When SrBeF4 (space group P21/c) is calculated with hybrid DFT (HSE06), the calculated band gap is 9.99 eV.

When FeIn2S4 (space group I-4, tetragonal) (-1% biaxial strain in the (110) plane) is calculated with DFT (PBEsol), the volume is 23.0 Å³ per atom.

When AlCeKS4 (space group P21/m, monoclinic) is calculated with r2SCAN+rVV10, the energy above hull is 78 meV/atom, the cohesive energy is 4.73 eV/atom and the density is 3.21 g/cm³.

When NiOV3(1 3 0) surface (space group Cmcm, orthorhombic) is calculated with DFT (r2SCAN), the surface energy is 1.71 J/m².

We ran hybrid DFT (HSE06) on Hf3Te2 (space group I4/mmm, tetragonal) and found that its calculated band gap is 0.00 eV.

When 121Sb Mössbauer spectroscopy of Ba2S5SbTl (space group Cmc21, orthorhombic) is calculated with r2SCAN+rVV10, the isomer shift against InSb (Sb) is -7.63 mm/s, the quadrupole coupling (Sb) is 7.82 mm/s, the field gradient Vzz (Sb) is -17.8 ×10²¹ V/m² and the field gradient's asymmetry (Sb) is 0.01.

When Al2Cu2MgPd2Zr (space group P-4m2, tetragonal) is calculated with DFT (r2SCAN), the wavelength (dip in reflectance) is 470 nm and the reflectance (dip in reflectance) is 41 %.

We ran DFT (PBEsol) on NbO6PbTa (space group P-1, triclinic) (P-1 order with 33% unlike pairs) (remark: doubtful: it relaxed to a cell whose proportions differ from the given one's by over 8%) and found that its volume is 14.7 Å³ per atom.

When AsBrF6Rb2 (space group C2/m, monoclinic) is calculated with DFT (r2SCAN), the electron density of states mass is 0.93 m_e, the effective density of conduction states at 300 K is 2.3e+19 per cm³, the distance to the next conduction band is 2.32 eV, the hole mass is 38 m_e, the hole density of states mass is 29 m_e and the effective density of valence states at 300 K is 4e+21 per cm³.

We ran DFT (r2SCAN) on BaRb2S4Zn2 (space group P-1, triclinic) (P-1 order with 25% unlike pairs) and found that its volume is 29.5 Å³ per atom.

We ran r2SCAN+rVV10 on C7H10N2O5 (space group P21) and found that its energy above hull is 235 meV/atom, its cohesive energy is 4.69 eV/atom and its density is 1.73 g/cm³.

When BaO3Ta(2 2 1) surface (space group Pm-3m, cubic) is calculated with r2SCAN+rVV10, the surface energy is 1.59 J/m².

We ran DFT (r2SCAN) on NaPaGeO5 (space group C2/c) and found that its calculated least direct gap is 3.70 eV and its calculated band gap with spin-orbit coupling is 3.43 eV.

We ran DFT (r2SCAN) on GeO5Sr3 (space group P4/ncc, tetragonal) (at 300 K) and found that its lattice thermal conductivity (a) is 2.4 W/(m K), its lattice thermal conductivity (b) is 2.4 W/(m K) and its lattice thermal conductivity (c) is 2.1 W/(m K).

When C10H12Cl2CuO6 (space group C2/c, monoclinic) is calculated with r2SCAN+rVV10 shifted to the HSE06 gap, the calculated onset above band gap is 0.11 eV, the onset of direct absorption at 10 per μm is 3.00 eV, the direct absorption at 589 nm is 0.0055 per μm and the efficiency of an ideal solar cell 0.5 μm thick by direct absorption is 11.9 %.

When K2Mn3Te4 (space group Ibam, orthorhombic) is calculated with r2SCAN+rVV10, the energy above hull is 0.0 meV/atom, the cohesive energy is 3.36 eV/atom, the density is 4.42 g/cm³ and the formation energy with spin-orbit coupling is -0.879 eV/atom.

We ran r2SCAN+rVV10 on the FeCo(110) [Pm-3m]/Bi2Se3(0001) [R-3m] interface (remark: this method failed a lab check: work of separation) and found that its work of separation is 1.55 J/m².

We ran r2SCAN and r2SCAN+rVV10 on GaAlSb2 (space group I-42d) and found that its electronic permittivity is 12.2, its ionic permittivity is 1.25, its refractive index is 3.49, its birefringence is 0.006, its reflectance below the gap is 0.308 and its electronic polarisability is 21.7 Å³ per formula unit.

We ran r2SCAN+U and HSE06 on o-FeLuO3 and found that its strongest infrared line is 323 cm-1, its strongest infrared line's intensity is 910 km/mol, its total infrared intensity is 4838 km/mol and its highest polar longitudinal frequency is 676 cm-1.

When AsLa3N (space group C2/m, monoclinic) is calculated with r2SCAN+rVV10, the elastic constant (C46) is -1.7 GPa.

We ran DFT (PBEsol) on As2P3TeY6 (space group C2/m, monoclinic) (on the lattice of La6As2P3Te) and found that its calculated band gap is 0.00 eV.

We ran DFT (r2SCAN) on Mg2ScSn (space group P4/mmm, tetragonal) (remark: metallic, and in good metals electrons carry most of the heat) and found that its electronic thermal conductivity by Wiedemann Franz at 300 K is 73 W/(m K), its bulk over shear modulus is 1.30, its longitudinal sound speed is 5.51 km/s, its transverse sound speed is 3.40 km/s, its mean sound speed is 3.75 km/s, its Debye temperature is 400 K and its minimum lattice thermal conductivity is 0.88 W/(m K).

When AuLiNa2Se2 (space group Ibam, orthorhombic) is calculated with DFT (r2SCAN), the nearest neighbours (Au–Se) is 2.45 Å, the nearest neighbours (Li–Se) is 2.66 Å and the nearest neighbours (Na–Se) is 2.88 Å.

We ran r2SCAN+rVV10 on C8H20I4N2Pb (space group P21/c, monoclinic) and found that its field gradient Vzz (N) is 1.28 ×10²¹ V/m², its field gradient's asymmetry (N) is 0.34, its quadrupole coupling size (N) is 0.634 MHz, its highest NQR line (N) is 0.529 MHz, its field gradient Vzz (Pb) is -7.85 ×10²¹ V/m² and its field gradient's asymmetry (Pb) is 0.21.

Experimentally, InN (P63mc) has a cohesive energy of 3.86 eV per atom (heats of formation). Experimentally, InN (cubic, F-43m) has a density of 6.97 g/cm³ (X-ray). We ran r2SCAN+rVV10 on InN (space group F-43m) (no spin) and found that its density is 6.91 g/cm³, its cohesive energy is 3.86 eV/atom and its states at Fermi level is 0.002 per eV per atom.

We ran DFT (r2SCAN) on Al2Mg (space group Fd-3m, cubic) and found that its unscreened plasma energy of free electrons is 8.18 eV, its lowest plasmon is 14.17 eV, its plasmonic quality −ε1/ε2 at 633 nm is 1.3, its sunlight absorbed by an opaque piece is 15 %, its daylight through a 10 nm film is 10 % and its mean interband ε2 from 800 to 2500 nm is 69.

When scheelite-type AgO4Tc is calculated with Boltzmann equation in r2SCAN, the share of the lattice thermal conductivity that is tunnelling between modes at 300 K by the Boltzmann equation in r2SCAN is 30.97 %, the ratio of the best direction's lattice thermal conductivity to the worst's at 300 K by the Boltzmann equation in r2SCAN is 1.15, the lattice thermal conductivity in its worst direction at 300 K by the Boltzmann equation in r2SCAN is 0.85 W/(m K), the mean width of the phonons, as a share of their frequency, at 300 K by the Boltzmann equation in r2SCAN is 6.77 % and the mean lattice thermal conductivity in r2SCAN at 300 K is 0.938 W/(m K).

We ran r2SCAN+rVV10 with HSE06 band edges on an arsenic monovacancy in As4BeCdSn2 (space group I-4, tetragonal) (remark: further charges may be stable) and found that its emission width at 300 K (electron capture at charge 0) is 0.23 eV.

When VMoRu (space group P4/nmm) is calculated with SOGGA, the density of states within about 0.2 eV of the Fermi level is 0.731 states/eV per atom.

When F6Ge2Mn (space group C2/c, monoclinic) is calculated with r2SCAN+U+rVV10 (remark: elastically unstable), the elastic constant (C46) is -0.3 GPa.

We ran r2SCAN+D3(BJ) on HI2Sc (space group R3m, rhombohedral) and found that its lowest optical phonon at the zone centre (negative if imaginary) is 77.37 cm⁻¹.

When P on Si's site next to Si on N's site in beta-Si3N4 (space group P63/m) is calculated with hybrid DFT (HSE06) (remark: some electrons of P_Si–Si_N(-4) may be the host's own; P_Si–Si_N(-4) may not be converged; P_Si–Si_N can rearrange into a lower defect; the host may rearrange around P_Si–Si_N(-4); shallow levels aren't counted), the lowest stable charge is -4 e.